PBEsol+DMFT gives cobalt metal (0001) (Co) in P6/mmm (8.0 Å film) a coefficient of the T-linear term in the electronic heat capacity of 20.77 mJ/(mol K²).

PBEsol+DMFT gives V2PdAg in P4/mmm a coefficient of the T-linear term in the electronic heat capacity of 19.400 mJ/(mol K²).